DFT results

1. ZrNi6Zn6 (Immm): r2SCAN occupation n_4d per Zr atom 3.4, occupied Zr 4d band center relative to the Fermi level -2.51 eV, occupation n_3d per Ni atom 9.0, occupied Ni 3d band center relative to the Fermi level -1.87 eV, occupation n_3d per Zn atom 10, occupied Zn 3d band center relative to the Fermi level -7.41 eV